DFT results

## Ca2CuTaO6 (P21/m, #11)
r2SCAN results
partial DOS of Ca 3d states at EF per eV and Ca atom: 0.003
partial DOS of Cu 3d states at EF per eV and Cu atom: 0.17
partial DOS of Ta 5d states at EF per eV and Ta atom: 0.004
partial DOS of O 2p states at EF per eV and O atom: 0.057

## BaTl2 (P63/mmc), electrons
HSE06 with spin–orbit coupling results
Seebeck coefficient at 300 K and a carrier concentration of 1e+18 cm⁻³: -12 uV/K
Seebeck coefficient at 300 K and a carrier concentration of 1e+19 cm⁻³: -13 uV/K
Seebeck coefficient at 300 K and a carrier concentration of 1e+20 cm⁻³: -27 uV/K
Seebeck coefficient at 300 K and a carrier concentration of 1e+21 cm⁻³: -48 uV/K

## CsFe3(SeO3)2F6 (P-3m1, #164)
r²SCAN+U and HSE06 results
frequency of the most intense IR-active phonon: 672 cm^-1
band strength A of the most intense IR absorption: 4417 km/mol
total infrared intensity: 10776 km/mol
highest longitudinal-optic (LO) polar mode frequency: 840 cm^-1

## InAlAs (In content 48.9%) (F-43m, #216), random substitutional alloy
HSE06 results
calculated band gap with SOC: 1.50 eV
calculated bandgap bowing coefficient b: 0.46 eV